Calculated properties

- Ta5Nb3Co8 [Cm]: vdW-DF2 theoretical band gap 0.00 eV
- Ba<sub>2</sub>P<sub>2</sub>S<sub>6</sub> (barium hexathiodiphosphate(IV)) [P2<sub>1</sub>/c, monoclinic], H interstitial, under the most favorable growth conditions for the defect: r2SCAN+rVV10 with HSE06 band edges defect formation energy at the valence band maximum (q = +1) -0.28 eV, defect formation energy at the valence band maximum (q = 0) 2.41 eV, defect formation energy at the valence band maximum (q = -1) 4.25 eV
- YVSe<sub>2</sub>S<sub>2</sub> [P-1, triclinic]: r2SCAN+rVV10 11 component of the elastic stiffness tensor in Voigt notation 61.7 GPa, 12 component of the elastic stiffness tensor in Voigt notation 11.8 GPa, 13 component of the elastic stiffness tensor in Voigt notation 9.7 GPa, 22 component of the elastic stiffness tensor in Voigt notation 45.9 GPa, 23 component of the elastic stiffness tensor in Voigt notation 8.6 GPa, 33 component of the elastic stiffness tensor in Voigt notation 30.6 GPa
- ordered Cs<sub>0.25</sub>Rb<sub>0.75</sub>I [Cmmm, orthorhombic]: r2SCAN+rVV10 VB1–VB2 splitting 0.00 eV